Simulation summary

| Compound | Space group | Theory | Result |
|---|---|---|---|
| YZnGe | P63/mmc, no. 194 | r2SCAN meta-GGA | electron-phonon interaction constant λ_el-ph 0.19; percentage of the electron-phonon coupling constant λ from the three lowest branches 13 %; superconducting transition temperature 0.00 K; superconducting critical temperature T_c (anisotropic calculation) 0.00 K; phonon-enhanced Sommerfeld coefficient 1.5 mJ/(K² mol of formula units); sum of the spin-up and spin-down DOS at the Fermi energy 0.17 per eV per atom |
| Zr3AlO | Cmcm, no. 63 | r2SCAN meta-GGA | electron-phonon interaction constant λ_el-ph 0.41; percentage of the electron-phonon coupling constant λ from the three lowest branches 19 %; superconducting transition temperature 0.46 K; superconducting critical temperature T_c (anisotropic calculation) 0.49 K; Tc (McMillan) 0.54 K; critical temperature T_c estimated with the Allen–Dynes equation 0.55 K |
| Y2TaNbSi2 | P-4m2, no. 115 | DFT (PBEsol) | EPC constant λ for minority-spin electrons 0.32; transport EPC parameter in the minority spin channel 0.31 |
| BaZnGa6 | P4/mmm, no. 123 | r2SCAN meta-GGA | electron-phonon interaction constant λ_el-ph 0.47; percentage of the electron-phonon coupling constant λ from the three lowest branches 24 %; superconducting transition temperature 0.60 K; superconducting critical temperature T_c (anisotropic calculation) 0.63 K; Tc (McMillan) 0.71 K; critical temperature T_c estimated with the Allen–Dynes equation 0.73 K |
| PrAuAl | Pnma, no. 62 | r2SCAN meta-GGA | electron-phonon interaction constant λ_el-ph 0.70; percentage of the electron-phonon coupling constant λ from the three lowest branches 23 %; T_c (superconducting, no 4f moments) 2.9 K; superconducting critical temperature T_c in anisotropic theory with 4f magnetism ignored 3.1 K; McMillan T_c neglecting 4f magnetic moments 3.3 K; superconducting T_c^AD with 4f magnetism ignored 3.4 K |
| ScMnPt6 | P4/mmm | DFT (PBEsol) | EPC constant λ for minority-spin electrons 0.31; transport EPC parameter in the minority spin channel 0.32 |
| Pr4C2Cl5 | Immm, no. 71 | r2SCAN meta-GGA | electron-phonon interaction constant λ_el-ph 0.42; percentage of the electron-phonon coupling constant λ from the three lowest branches 38 %; T_c (superconducting, no 4f moments) 0.25 K; superconducting critical temperature T_c in anisotropic theory with 4f magnetism ignored 0.40 K; McMillan T_c neglecting 4f magnetic moments 0.30 K; superconducting T_c^AD with 4f magnetism ignored 0.30 K |
| Heusler Ni2ZrIn | - | r2SCAN meta-GGA | electron-phonon interaction constant λ_el-ph 0.66; percentage of the electron-phonon coupling constant λ from the three lowest branches 56 %; superconducting transition temperature 2.7 K; superconducting critical temperature T_c (anisotropic calculation) 2.9 K; Tc (McMillan) 2.9 K; critical temperature T_c estimated with the Allen–Dynes equation 3.0 K |